DFT results

* monoclinic MoNb₈Ti₂ (C2/m): r2SCAN permittivity at 633 nm (ε1) -4.2, permittivity at 633 nm (ε2) 19
* orthorhombic RhNi₅Sc₆ (Cmmm): r2SCAN interband ε2 (3 eV) 10, interband ε2 (5 eV) 11
* tetragonal Pt₅Fe₄Nb (P4/mmm): r2SCAN states at the Fermi level per eV per atom of its element (Nb 4d) 0.77, states at the Fermi level per eV per atom of its element (Fe 3d) 0.83, states at the Fermi level per eV per atom of its element (Pt 5d) 0.24
* InGaZnO4 (P2/m), Li on Zn's site next to a vacancy of Ga, an ordered alloy: HSE06 (remark: Li_Zn–v_Ga(0) can rearrange into a lower defect; Li_Zn–v_Ga can rearrange into a lower defect; the host may rearrange around v_Ga(0); v_Ga can rearrange into a lower defect) binding energy (positive if they attract) (Li_Zn(0) + v_Ga(0) → Li_Zn–v_Ga(0)) 1.53 eV
* C10H10Ag3N3O12S2 (Pc): r²SCAN+rVV10 shear modulus 9.5 GPa, Young's modulus 25.7 GPa, Poisson ratio 0.35, density 2.96 g/cm³, hydrostatic bulk modulus 25.2 GPa, universal anisotropy index 1.6
* amorphous Mg43Si31Al26 oxide: HSE06 (remark: a learned potential made the glass) calculated gap with tail states 4.953 eV
* rhombohedral SnCu₂Cl₆ (R3), +3% biaxial strain in the (0001) plane, other dimensions held: HSE06+D3(BJ) calculated smallest direct gap 2.366 eV, energy relative to the unstrained cell 8.223 meV/atom, mean in-plane stress, positive in tension 1.842 GPa
* rhombohedral Sc₂Y₃ (R3̄m): PET-OMat-S (machine-learned potential) volume 29.2 Å³/atom
* monoclinic ordered RbI₀.₆Br₀.₄ (C2/m): r²SCAN+rVV10 calculated least direct gap 4.34 eV, calculated band gap with spin-orbit coupling 4.05 eV
* monoclinic C₉H₁₈N₂O₄ (P2₁): r²SCAN+rVV10 shifted to the HSE06 gap refractive index at long wavelengths 1.55, electronic permittivity 2.41, refractive index at 589 nm 1.57, birefringence at long wavelengths 0.049, birefringence at 589 nm 0.051, Abbe number 59
* SrNpAs2 (R-3m): r²SCAN+rVV10 plasma frequency 2.16 eV, rms Fermi velocity 4.16 ×10⁵ m/s, resistivity times mean free path 44.6 ×10⁻¹⁶ Ω m², lowest plasma frequency 0.11 eV, highest plasma frequency 2.64 eV, resistivity times mean free path along best axis 29.7 ×10⁻¹⁶ Ω m²
* cubic Zn₄B₆O₁₃ (I4̄3m), lithium incorporated on the zinc sublattice: r²SCAN with HSE06 band edges (remark: further charges may be stable) emission width at 300 K (electron capture at charge 0) 0.91 eV
* rhombohedral CoLi₂ (R3̄m): r2SCAN largest atomic moment 1.91 μB, magnetisation 0.00 T, size of the spin polarisation at Fermi level 0.00 %, lead of parallel spins over the best other order -11 meV per magnetic atom
* triclinic Ba₃Sb₂O₆ (P1̄): r2SCAN energy of a vacancy of O in a face 3.96 eV
* Hf2CN (C2/m): rMS-RPBEl (remark: doubtful: it includes the strain energy of another functional's geometry) formation energy -1.38 eV/atom
* orthorhombic aluminum niobate (Cmmm): SCAN+rVV10 calculated smallest direct gap 1.833 eV
* monoclinic PdCaO₃ (C2/m): PBEsol (remark: without LO-TO splitting) highest zone-center phonon 629 cm-1
* triclinic MoSn₂F₈ (P1̄): r²SCAN+U+rVV10 bulk modulus 23 GPa
* RbLaO₂(101̄4) (R3̄m) on top of CdZnTe₂(100) (P4̄m2) [zincblende (110)]: r²SCAN+rVV10 work of separation 0.46 J/m², shortest distance across 2.13 Å, interface dipole -1.57 eV
* KAs(001) (P2₁2₁2₁) grown on Si(111) (Fd3̄m): r²SCAN+rVV10 with HSE06 band edges valence offset (film less substrate) 0.0313 eV, conduction offset (film less substrate) 0.261 eV
* tetragonal Ni₅Co (P4/mmm), -0.8% uniaxial strain along [110]: HSE03 (remark: doubtful: this method may have relaxed the cell to another structure than the given one) energy relative to the unstrained cell 0.285 meV/atom, uniaxial stress, positive in tension -0.929 GPa
* tetragonal ScNaRb₂Br₆ (I4/m): r²SCAN+rVV10 shifted to the HSE06 gap onset of direct absorption at 1 per μm 4.77 eV, calculated onset above band gap 0.11 eV, onset of direct absorption at 10 per μm 4.88 eV, direct absorption at 589 nm 0.00 per μm, efficiency of an ideal solar cell 0.5 μm thick by direct absorption 0.0 %
* tetragonal Ga₂MgCa (P4/mmm): r2SCAN reflectance (450 nm) 50 %, reflectance (550 nm) 74 %, reflectance (633 nm) 82 %, reflectance (650 nm) 82 %
* CrIrSi2 (P21/c), no spin: r2SCAN density 9.45 g/cm³, cohesive energy 5.35 eV/atom, states at Fermi level 0.621 per eV per atom
* tetragonal ZnCd₆MgS₈ (P4̄2m), at 4 GPa: TM hole mass (harmonic mean over directions) 0.409 m_e
* trigonal Pu₂NaK₃O₉ (P3̄m1): r2SCAN distance to the next valence band of its spin 0.00 eV
* magnesium oxide, gallium incorporated on the magnesium sublattice next to nitrogen incorporated on the oxygen sublattice: HSE06 (remark: Ga_Mg–N_O(+4) may not be converged; N_O(+4) may not be converged) binding energy (positive if they attract) (Fermi level at the valence band's top) -0.96 eV
* trigonal magnesium telluride(011̄2) (P3̄m1): r²SCAN+rVV10 (remark: perhaps lowered by a distortion) surface energy 0.06 J/m2
* tetragonal GaRh₂Ta₂Sb (I4̄2d): r²SCAN + SOC (remark: The undoped crystal's own electrons and holes change the coefficient by 10 μV/K or more up to 10¹⁹ per cm³ at 900 K, and the second set's often at heavier doping and lower temperature too. Those values, of which some even have their sign reversed, hang on the gap, and on giving electrons and holes the same relaxation time. HSE06 gives these bands a gap of 1.27 eV) undoped Seebeck coefficient (600 K) -458 μV/K, undoped Seebeck coefficient (900 K) -380 μV/K
* V₃B₄(001) (Immm) on top of Ga₂O₃(100) (C2/m): r²SCAN+rVV10 (remark: this method failed a lab check: work of separation) work of separation 2.57 J/m²
* orthorhombic AlAg₃Ca₂ (Fmmm): r2SCAN colour CIELAB (L*) 88, colour CIELAB (a*) -4, colour CIELAB (b*) -2, colour CIELAB (C*) 4
* cubic tungsten dinitride (Fd3̄m), electrons: HSE06 + SOC Seebeck coefficient at 300 K (doping 1e+18 per cm³) -364 μV/K, Seebeck coefficient at 300 K (doping 1e+19 per cm³) -179 μV/K, Seebeck coefficient at 300 K (doping 1e+20 per cm³) -55 μV/K